Pt/Pd(111), 250 °C, 10000 Pa by RPBE (remark: counted from water less hydrogen) -> ΔE_O 1.41 eV